Simulation summary

DFT (r2SCAN) predicts that SrRuF6 [P-1] has a second-order elastic constant C45 of 4.9 GPa, a second-order elastic constant C46 of 7.6 GPa and a second-order elastic constant C56 of 6.2 GPa.
DFT (r2SCAN) gives Ti3Ga2Al [Cmmm] a second-order elastic constant C44 of 119 GPa, a second-order elastic constant C55 of 120 GPa and a second-order elastic constant C66 of 74.1 GPa.
DFT (r2SCAN) gives Ti5VN6 [C2/m, No. 12] a second-order elastic constant C46 of 27.2 GPa.
r2SCAN+rVV10 gives Li3VO4·8H2O [P1] a second-order elastic constant C24 of 1.8 GPa, a second-order elastic constant C25 of 0.2 GPa, a second-order elastic constant C26 of 0.9 GPa, a second-order elastic constant C34 of 1.8 GPa, a second-order elastic constant C35 of -0.1 GPa and a second-order elastic constant C36 of 0.2 GPa.
r2SCAN+U gives Na2SrVO(PO4)2 [Pnma, No. 62] a second-order elastic constant C11 of 156 GPa, a second-order elastic constant C12 of 44.3 GPa, a second-order elastic constant C13 of 48.8 GPa, a second-order elastic constant C22 of 168 GPa, a second-order elastic constant C23 of 71.2 GPa and a second-order elastic constant C33 of 143 GPa.
r2SCAN+rVV10 gives C10H16N2S2 [C2/c, No. 15] a second-order elastic constant C46 of 2.8 GPa.
DFT (r2SCAN) gives Zn4Ga [R-3m, No. 166] (remark: elastically unstable) a second-order elastic constant C11 of 81.2 GPa, a second-order elastic constant C12 of 69.4 GPa, a second-order elastic constant C13 of 75.3 GPa, a second-order elastic constant C33 of 132 GPa, a second-order elastic constant C44 of 35.5 GPa and a second-order elastic constant C14 of 18.2 GPa.
DFT (r2SCAN) predicts that Li4Ba3Sn8 [C2/m, No. 12] has a second-order elastic constant C44 of 25.7 GPa, a second-order elastic constant C55 of 20.5 GPa, a second-order elastic constant C66 of 16.3 GPa, a second-order elastic constant C15 of 3.6 GPa, a second-order elastic constant C25 of -0.8 GPa and a second-order elastic constant C35 of -4.2 GPa.